Formula  Space group  System  Theory  Remark  Result
tetragonal hafnium titanium gold nitride Hf2TiAuN  P4/mmm, #123  -  r2SCAN meta-GGA  -  Ti-site μ_spin magnitude (incl. SOC) 0.47 μ_B
AlN  P63mc  Zr migration by the vacancy mechanism, wurtzite, on Al's site, paired with a vacancy of Al, charge -2  HSE06 hybrid DFT  -  3D migration barrier 2.99 eV; maximum saddle-point energy of jumps in which the solute moves 0.93 eV
monoclinic calcium copper gallium fluoride CaCu2GaF8(11-1) surface  C2/m, #12  terminated by a half layer of Ca, with F beneath  r2SCAN meta-GGA  -  γ_surf 0.51 J/m²
cubic lithium rhodium hydride Li6RhH8  Fm-3m, #225  -  r2SCAN meta-GGA  -  mean atomic volume 8.6 Å³/atom
VMnGa2  P4/mmm  -  r2SCAN meta-GGA  -  ΔH_f -0.25 eV/atom
Li2GaScO4  P2/m  -  RPA@r²SCAN  -  ΔH_f -2.69 eV/atom
Pd(IO3)2  Pbca  interstitial Li  DD-RSH-CAM  further charges may be stable  ε(+/0) − E_v 2.86 eV; E_c − ε(+/0) 1.45 eV
orthorhombic PtSiSb  Pbca, #61  n-type conduction  r²SCAN+SOC  The undoped crystal's own electrons and holes change the coefficient by 10 μV/K or more up to 10¹⁸ per cm³ at 300 K, up to 10²⁰ at 600 K and up to 10²⁰ at 900 K, and the second set's often at heavier doping and lower temperature too. Those values, of which some even have their sign reversed, hang on the gap, and on giving electrons and holes the same relaxation time. HSE06 gives these bands a gap of 0.40 eV  S at carrier concentration 1e+18 cm⁻³ and T = 300 K -275 uV/K; S at carrier concentration 1e+19 cm⁻³ and T = 300 K -296 uV/K; S at carrier concentration 1e+20 cm⁻³ and T = 300 K -114 uV/K; S at carrier concentration 1e+21 cm⁻³ and T = 300 K -54 uV/K
monoclinic Ba2GeAs2  P21/c, #14  point defect Te_As, 4e (0.24, 0.1, 0.67), under optimal growth conditions for forming this defect  r²SCAN+rVV10 with HSE06 band edges  -  ΔE_f(q = +1) with the Fermi energy at the VBM 0.76 eV; ΔE_f(q = -1) with the Fermi energy at the VBM 2.25 eV
cubic Ba-Sm-Pt compound BaSmPt4  F-43m, #216  -  PBEsol+SOC  -  calculated energy gap 0.00 eV
SrCu4TiO(PO4)4  P4212  -  r2SCAN meta-GGA  -  E above hull 0.0 meV/atom; cohesive energy 5.30 eV/atom; D_calc 4.10 g/cm^3
Gd2ICl5  Pm  -  r²SCAN+rVV10 shifted to the HSE06 gap  -  index of refraction at 589 nm approximately perpendicular to the bc-plane 1.97; refractive index (589 nm, 7° from c) 2.03; b-axis refractive index at 589 nm 2.06
amorphous HfSiO4  -  O vacancy, mean over sites, Fermi level at the valence band's top, against O2 molecules  r2SCAN meta-GGA  the same calculation in HSE06 failed its lab check; a learned potential made the glass  formation energy in charge state +2 0.23 eV; formation energy in charge state +1 3.46 eV; formation energy in charge state 0 5.60 eV; formation energy in charge state -1 10.16 eV; formation energy in charge state -2 14.73 eV
hexagonal cesium vanadium bromide CsVBr3  P63/mmc, #194  calculated at 300 K  r²SCAN+U+rVV10  -  phonon frequency below which 50% of the heat is carried 49 cm⁻¹; phonon frequency below which 90% of the heat is carried 212 cm⁻¹
Li2CuP  F-43m  -  HSE06 hybrid DFT  -  net spin moment 0.00 Bohr magnetons per atom
rhombohedral bismuth tin oxide Bi6SnO12  R-3, #148  -  r2SCAN meta-GGA  -  O-site μ_spin magnitude (incl. SOC) 0.12 μ_B; spin contribution to the total magnetic moment with SOC 1.84 μB per formula unit
argutite (GeO2)  -  nearest-neighbor N_O–As_Ge pair  r2SCAN meta-GGA  As_Ge–N_O(+6) may not be converged; the host may rearrange around As_Ge–N_O(+6)  metastable ε(6+/5+) − E_v -0.74 eV
monoclinic KMo2O6F  C2/c, #15  -  r2SCAN meta-GGA  -  m_e* (4° from [001]) 2.4 m₀; conduction-band effective mass along b 3.1 m₀; effective mass of conduction electrons along a direction inclined 4° to the reciprocal lattice vector a* 37 m₀
tetragonal Ti-Rh-Sn compound Ti2RhSn  P4/mmm, #123  -  r2SCAN meta-GGA  -  d(log moment)/d(log volume) 0.99; bulk modulus 150 GPa
orthorhombic strontium gold germanide SrAu10Ge2  Fmmm, #69  -  r2SCAN meta-GGA  -  average Sr Bader charge 1.50 e; average Au Bader charge -0.23 e; average Ge Bader charge 0.40 e
cubic silver ruthenium oxide Ag2Ru2O7  Fd-3m, #227  -  r2SCAN meta-GGA  -  V_zz(Ag) 6.62 ×10²¹ V/m²; electric field gradient asymmetry η at the silver nucleus 0.33; V_zz(Ru) -4.39 ×10²¹ V/m²; electric field gradient asymmetry η at the ruthenium nucleus 0.61; Ru NQCC (absolute value) 48.9 MHz; highest Ru NQR frequency 13.8 MHz
trigonal tantalum molybdenum arsenide TaMoAs2  P-3m1, #164  point defect Nb_Mo, 1 out of 9  SCAN+rVV10  doubtful: it includes the strain energy of another functional's geometry  energy of substitution -1.03 eV
monoclinic magnesium tantalum iridium antimonide MgTa2Ir3Sb3  Cc, #9  -  r2SCAN meta-GGA  -  mean atomic volume 20.0 Å³/atom
rhombohedral platinum scandium chloride PtSc7Cl12  R-3, #148  -  r2SCAN meta-GGA  -  net spin moment 0.05 Bohr magnetons per atom